Computed values

Within r2SCAN+U, alpha-nickel pyrophosphate is found to have a volume of the conventional unit cell (Z = 4) of 473.4 Å³.